Simulation summary

Calculations on the strontium copper silicide SrCuSi (#194) with PET-OMat-S (machine-learned potential) yield a volume of the unit cell (6 atoms) of 136.8 Å³.